Compound	Space group	Method	Result
Pa2NiSi3	Pmm2	DFT (r2SCAN)	6d orbital population per Pa atom (occupied states) 3.3; EF-referenced center of mass of the occupied Pa 6d partial DOS -3.05 eV; 5f orbital population per Pa atom (occupied states) 1.6; EF-referenced center of mass of the occupied Pa 5f partial DOS -1.15 eV; 3d orbital population per Ni atom (occupied states) 8.8; EF-referenced center of mass of the occupied Ni 3d partial DOS -2.64 eV
LaCo4Ga	P-6m2	DFT (r2SCAN)	5d orbital population per La atom (occupied states) 2.5; EF-referenced center of mass of the occupied La 5d partial DOS -2.71 eV; 4f orbital population per La atom (occupied states) 0.2; EF-referenced center of mass of the occupied La 4f partial DOS -1.90 eV; 3d orbital population per Co atom (occupied states) 7.8; EF-referenced center of mass of the occupied Co 3d partial DOS -2.42 eV
Nb-Ga compound Nb2Ga3	P4/m	DFT (r2SCAN)	4d orbital population per Nb atom (occupied states) 4.4; EF-referenced center of mass of the occupied Nb 4d partial DOS -2.57 eV; 4s orbital population per Ga atom (occupied states) 1.0; EF-referenced center of mass of the occupied Ga 4s partial DOS -7.24 eV; 4p orbital population per Ga atom (occupied states) 2.1; EF-referenced center of mass of the occupied Ga 4p partial DOS -3.91 eV
Co2Mn3Cr(PO4)6	P1	r²SCAN+U	3p orbital population per P atom (occupied states) 1.0; normalized first moment of the occupied P 3p projected density of states about the VBM -6.15 eV; 2p orbital population per O atom (occupied states) 5.0; normalized first moment of the occupied O 2p projected density of states about the VBM -3.98 eV
tungsten iron germanide (WFe14Ge)	Cmmm	DFT (r2SCAN)	5d orbital population per W atom (occupied states) 5.1; EF-referenced center of mass of the occupied W 5d partial DOS -3.42 eV; 3d orbital population per Fe atom (occupied states) 6.8; EF-referenced center of mass of the occupied Fe 3d partial DOS -2.49 eV; 4s orbital population per Ge atom (occupied states) 1.4; EF-referenced center of mass of the occupied Ge 4s partial DOS -10.21 eV
strontium gold indium germanide (Sr3AuIn3Ge2)	P-62m	DFT (r2SCAN)	5d orbital population per Au atom (occupied states) 9.6; EF-referenced center of mass of the occupied Au 5d partial DOS -4.75 eV; 5s orbital population per In atom (occupied states) 1.3; EF-referenced center of mass of the occupied In 5s partial DOS -5.44 eV; 5p orbital population per In atom (occupied states) 2.3; EF-referenced center of mass of the occupied In 5p partial DOS -2.73 eV
HfTi2NiPd3As4	Pm	DFT (r2SCAN)	5d orbital population per Hf atom (occupied states) 3.0; EF-referenced center of mass of the occupied Hf 5d partial DOS -3.34 eV; 3d orbital population per Ti atom (occupied states) 2.9; EF-referenced center of mass of the occupied Ti 3d partial DOS -2.27 eV; 3d orbital population per Ni atom (occupied states) 8.9; EF-referenced center of mass of the occupied Ni 3d partial DOS -2.19 eV
LaSc2NiRh2Sn3	Amm2	DFT (r2SCAN)	5d orbital population per La atom (occupied states) 2.4; EF-referenced center of mass of the occupied La 5d partial DOS -2.59 eV; 4f orbital population per La atom (occupied states) 0.2; EF-referenced center of mass of the occupied La 4f partial DOS -1.81 eV; 3d orbital population per Sc atom (occupied states) 1.8; EF-referenced center of mass of the occupied Sc 3d partial DOS -2.01 eV
Mn-Ni-In compound MnNi4In	F-43m	DFT (r2SCAN)	3d orbital population per Mn atom (occupied states) 5.6; EF-referenced center of mass of the occupied Mn 3d partial DOS -3.07 eV; 3d orbital population per Ni atom (occupied states) 8.9; EF-referenced center of mass of the occupied Ni 3d partial DOS -2.04 eV; 5s orbital population per In atom (occupied states) 1.3; EF-referenced center of mass of the occupied In 5s partial DOS -7.03 eV
C5H5CoN2S2	P21/c	r²SCAN+rVV10	1s orbital population per H atom (occupied states) 0.7; normalized first moment of the occupied H 1s projected density of states about the VBM -6.55 eV; 3p orbital population per S atom (occupied states) 3.4; normalized first moment of the occupied S 3p projected density of states about the VBM -3.41 eV
thallium indium bromide (TlInBr3)	P21/c	r²SCAN+rVV10	4p orbital population per Br atom (occupied states) 5.3; normalized first moment of the occupied Br 4p projected density of states about the VBM -1.88 eV
francium europium antimonide (FrEuSb)	P4/nmm	r²SCAN+rVV10	5d orbital population per Eu atom (occupied states) 1.4; 4f orbital population per Eu atom (occupied states) 6.9; normalized first moment of the occupied Eu 4f projected density of states about the VBM -0.10 eV; 5s orbital population per Sb atom (occupied states) 1.6; normalized first moment of the occupied Sb 5s projected density of states about the VBM -8.58 eV; 5p orbital population per Sb atom (occupied states) 4.2
Ba-Sr-Ni-Ir compound BaSrNiIr	R3m	r²SCAN+rVV10	5p orbital population per Ba atom (occupied states) 6.0; EF-referenced center of mass of the occupied Ba 5p partial DOS -13.65 eV; 3d orbital population per Ni atom (occupied states) 8.9; EF-referenced center of mass of the occupied Ni 3d partial DOS -1.63 eV; 5d orbital population per Ir atom (occupied states) 8.5; EF-referenced center of mass of the occupied Ir 5d partial DOS -2.20 eV
lithium barium arsenide (LiBaAs)	P-6m2	r²SCAN+rVV10	5p orbital population per Ba atom (occupied states) 6.0; normalized first moment of the occupied Ba 5p projected density of states about the VBM -13.21 eV; 4s orbital population per As atom (occupied states) 1.7; normalized first moment of the occupied As 4s projected density of states about the VBM -9.14 eV; 4p orbital population per As atom (occupied states) 4.9; normalized first moment of the occupied As 4p projected density of states about the VBM -1.13 eV
rubidium lithium europium bromide (Rb2LiEuBr6)	Fm-3m	r²SCAN+rVV10	4p orbital population per Rb atom (occupied states) 6.0; normalized first moment of the occupied Rb 4p projected density of states about the VBM -9.47 eV; 5d orbital population per Eu atom (occupied states) 1.9; 4f orbital population per Eu atom (occupied states) 6.3; normalized first moment of the occupied Eu 4f projected density of states about the VBM -1.09 eV; 4p orbital population per Br atom (occupied states) 5.5
thallium lanthanum tungsten oxide (TlLaW2O8)	C2/m	DFT (r2SCAN)	4f orbital population per La atom (occupied states) 0.2; normalized first moment of the occupied La 4f projected density of states about the VBM -2.59 eV; 5d orbital population per W atom (occupied states) 3.1; normalized first moment of the occupied W 5d projected density of states about the VBM -4.58 eV; 2p orbital population per O atom (occupied states) 4.8; normalized first moment of the occupied O 2p projected density of states about the VBM -2.85 eV
Mg-Ti-Pd compound MgTi5Pd6	Immm	DFT (r2SCAN)	3d orbital population per Ti atom (occupied states) 2.8; EF-referenced center of mass of the occupied Ti 3d partial DOS -1.90 eV; 4d orbital population per Pd atom (occupied states) 9.3; EF-referenced center of mass of the occupied Pd 4d partial DOS -3.86 eV
V5CAs3	P63/mcm	DFT (r2SCAN)	4p orbital population per As atom (occupied states) 3.7; EF-referenced center of mass of the occupied As 4p partial DOS -5.09 eV
bismuth zinc chromium oxide (Bi2ZnCrO6)	Cm	r²SCAN+U	6s orbital population per Bi atom (occupied states) 1.8; normalized first moment of the occupied Bi 6s projected density of states about the VBM -8.96 eV; 6p orbital population per Bi atom (occupied states) 1.4; normalized first moment of the occupied Bi 6p projected density of states about the VBM -4.08 eV; 3d orbital population per Zn atom (occupied states) 9.9; normalized first moment of the occupied Zn 3d projected density of states about the VBM -5.14 eV
rubidium sodium lutetium chloride (Rb2NaLuCl6)	Fm-3m	r²SCAN+rVV10	4p orbital population per Rb atom (occupied states) 6.0; normalized first moment of the occupied Rb 4p projected density of states about the VBM -8.67 eV; 5d orbital population per Lu atom (occupied states) 1.8; 4f orbital population per Lu atom (occupied states) 14; normalized first moment of the occupied Lu 4f projected density of states about the VBM -2.34 eV; 3p orbital population per Cl atom (occupied states) 5.6
Cs2SiO2(OH)2	P-1	DFT (r2SCAN)	2p orbital population per O atom (occupied states) 5.2; normalized first moment of the occupied O 2p projected density of states about the VBM -2.27 eV
Y8AuGe3Te4	R-3m	r²SCAN+rVV10	4d orbital population per Y atom (occupied states) 2.0; EF-referenced center of mass of the occupied Y 4d partial DOS -2.64 eV; 5d orbital population per Au atom (occupied states) 9.6; EF-referenced center of mass of the occupied Au 5d partial DOS -5.28 eV; 4s orbital population per Ge atom (occupied states) 1.4; EF-referenced center of mass of the occupied Ge 4s partial DOS -8.12 eV
rhodium vanadium sulfide (RhV2S6)	C2/m	r²SCAN+rVV10	4d orbital population per Rh atom (occupied states) 7.9; EF-referenced center of mass of the occupied Rh 4d partial DOS -2.44 eV; 3d orbital population per V atom (occupied states) 3.8; EF-referenced center of mass of the occupied V 3d partial DOS -2.62 eV; 3p orbital population per S atom (occupied states) 4.3; EF-referenced center of mass of the occupied S 3p partial DOS -3.35 eV
Rb3KMn2Cl8	P-3m1	r²SCAN+U+rVV10	4p orbital population per Rb atom (occupied states) 6.0; normalized first moment of the occupied Rb 4p projected density of states about the VBM -9.51 eV; 3p orbital population per K atom (occupied states) 6.0; normalized first moment of the occupied K 3p projected density of states about the VBM -11.64 eV; 3d orbital population per Mn atom (occupied states) 5.2; normalized first moment of the occupied Mn 3d projected density of states about the VBM -2.25 eV